First-principles data

According to hybrid DFT (HSE06), a (010)-oriented BaFeN2 surface (#64) (top layer Fe, then 2 N, from the bulk band edges) has a surface EA of 2.89 eV. At the r²SCAN+rVV10 level, hexagonal GaN(11-20)/MgIn2S4(100) shows an ideal work of separation of 1.02 J m⁻², a minimum distance across the interface d_min of 2.10 angstrom and a potential step due to the interface dipole of -1.29 eV.